When Ca_Hf–Li_i in m-hafnia is calculated with HSE06, the spin magnetic moment in the -1 charge state is 0 μ_B. When Zr_In–v_In in bixbyite indium(III) oxide in Ia-3, #206 is calculated with HSE06, the spin magnetic moment in the -2 charge state is 0 μ_B. We ran HSE06 on C_O–Na_i in α-quartz silica in P3221, #154 (remark: C_O–Na_i(+1) is lower with its parts further apart) and found that its spin magnetic moment in the +1 charge state is 2 μ_B. We ran HSE06 on Cu_Zn–v_Zn in zinc oxide (remark: another spin is within 0.1 eV) and found that its spin magnetic moment in the +1 charge state is 4 μ_B. When S_C–Si_C in 4H-silicon carbide in P63mc, #186 is calculated with HSE06, the spin magnetic moment in the +2 charge state is 0 μ_B, the spin magnetic moment in the +1 charge state is 1 μ_B and the spin magnetic moment in the 0 charge state is 0 μ_B. We ran HSE06 on P_N–v_Ga in gallium nitride (remark: P_N–v_Ga(0) can rearrange into a lower defect; P_N–v_Ga can rearrange into a lower defect) and found that its spin magnetic moment in the 0 charge state is 1 μ_B. When N_O–N_O in tetragonal tin monoxide is calculated with HSE06, the spin magnetic moment in the -2 charge state is 0 μ_B. We ran HSE06 on C_N–Si_N in beta-silicon nitride in P63/m, #176 (remark: the host may rearrange around C_N–Si_N(+4); C_N–Si_N(+4) may not be converged) and found that its spin magnetic moment in the +4 charge state is 0 μ_B.